Simulation summary

- Ti3Pt3BeSb2 (P3m1): r²SCAN enthalpy of formation -0.76 eV/atom
- Cs2Po (P42/mnm): r2SCAN+rVV10 enthalpy of formation -0.96 eV/atom
- L12 Ag₃Au (Pm-3m): GGA-PBE enthalpy of formation -0.04 eV/atom
- LuZr2B6 (R-3m): PET-OMAD-S (machine-learned potential) enthalpy of formation -0.93 eV/atom